Calculated properties

Within PET-OMAD-S (machine-learned potential), La2Zn2In (P4/mbm) is found to have an atomic volume of 24 Å³ per atom.

trigonal TiSnPtSe$_{6}$ (P3m1) (+2% uniaxial strain parallel to [1-100]) was studied in r2SCAN+rVV10, where its near-Fermi-level density of states (DOS, window half-width ≈ 0.2 eV) equals 0.164 states/eV per atom.

hexagonal Zr$_{5}$Ta (P-62m) was studied in EAM (force field) (remark: doubtful: the cell is unstable against strain in DFT), where its isotropic shear modulus μ (Hill approximation) equals 30.34 GPa, its Hill Young's modulus E$_{H}$ equals 82.90 GPa, its elastic tensor component C$_{11}$ equals 139.7 GPa, its elastic tensor component C$_{12}$ equals 91.93 GPa, its elastic tensor component C$_{13}$ equals 71.15 GPa and its elastic tensor component C$_{33}$ equals 184.2 GPa.

the triclinic NaCuZr$_{2}$F$_{11}$(0 1 0) surface (P-1) (outermost layer F, subsurface NaF and F, from the bulk band edges) was studied in HSE06, where its valence band maximum below the vacuum level equals 8.5 eV.

orthorhombic Ca$_{3}$BCNBr$_{2}$ (Pnma) was studied in r2SCAN, where its electric field gradient V$_{zz}$ at B equals -3.42 ×10²¹ V/m², its (V$_{xx}$ − V$_{yy}$)/V$_{zz}$ at the B site equals 0.00, its magnitude of e²qQ/h at the B site equals 3.36 MHz, its highest NQR transition frequency for B equals 1.68 MHz, its electric field gradient V$_{zz}$ at C equals -0.94 ×10²¹ V/m² and its (V$_{xx}$ − V$_{yy}$)/V$_{zz}$ at the C site equals 0.16.

monoclinic Sr$_{4}$Y$_{4}$Mn$_{2}$Fe$_{3}$Zr$_{3}$O$_{24}$ (Cc) was studied in r2SCAN, where its atomic volume equals 12 Å³ per atom.

In experiments on PbCu3V2O8Cl2 (Ibam), the density is 4.81 g/cm³ (leningradite, single crystal, measured specific gravity). Within r2SCAN, leningradite PbCu$_{3}$V$_{2}$O$_{8}$Cl$_{2}$ is found to have an E above hull of 0.0 meV atom⁻¹, a cohesive energy per atom of 4.73 eV per atom, a ρ of 5.03 g/cc and a formation energy with SOC of -1.638 eV per atom.

monoclinic PbTeF$_{6}$ (P2$_{1}$/c) was studied in r2SCAN, where its m$_{e}$* (DOS) equals 4.4 m_e, its N$_{c}$ at room temperature equals 2.3e+20 per cm³, its energy offset of the second conduction band from the first equals 0.00 eV, its effective mass (holes) equals 2.5 m_e, its hole DOS effective mass equals 3.2 m_e and its effective valence band density of states (300 K) equals 1.4e+20 per cm³.